At the r²SCAN with HSE06 band edges level, F on the O site in Sr$_2$ZnO$_3$ (Pnma) (site 4c at 0.17 0.25 0.77) (remark: further charges may be stable) shows a number of unpaired electrons (q = +1) of 0.00 and a number of unpaired electrons (q = 0) of 1. According to r²SCAN with HSE06 band edges, La on the Ca site in grossite calcium dialuminate (remark: further charges may be stable) has a number of unpaired electrons (q = +1) of 0.00 and a number of unpaired electrons (q = 0) of 1. According to r²SCAN with HSE06 band edges, N on S's site in GeS2 (I-42d) has a number of unpaired electrons (q = +3) of 0.00, a number of unpaired electrons (q = +1) of 0.00, a number of unpaired electrons (q = 0) of 1 and a number of unpaired electrons (q = -1) of 0.00. According to r²SCAN with HSE06 band edges, an interstitial Li atom in aluminum fluoride (AlF$_3$) (P4/nmm) (remark: further charges may be stable) has a number of unpaired electrons (q = +1) of 0.00 and a number of unpaired electrons (q = 0) of 1. At the r²SCAN+rVV10 with HSE06 band edges level, N on the Se site in Mg$_2$CdSeS$_2$ (Cmc2$_1$) shows a number of unpaired electrons (q = 0) of 1 and a number of unpaired electrons (q = -1) of 0.00. According to r²SCAN with HSE06 band edges, La on the Ba site in Ba$_3$Al$_4$O$_9$ (P$\bar{1}$) (site 2i at 0.18 0.56 0.15) (remark: further charges may be stable) has a number of unpaired electrons (q = +1) of 0.00 and a number of unpaired electrons (q = 0) of 1. At the r²SCAN+rVV10 with HSE06 band edges level, Re on the Mo site in WMoS$_4$ (P$\bar{3}$m1) shows a number of unpaired electrons (q = +1) of 0.00, a number of unpaired electrons (q = 0) of 1 and a number of unpaired electrons (q = -1) of 0.00. At the r²SCAN with HSE06 band edges level, Si on the Sb site in Rb$_2$SbB$_3$O$_8$ (P2$_1$/c) (remark: further charges may be stable) shows a number of unpaired electrons (q = 0) of 1 and a number of unpaired electrons (q = -1) of 0.00.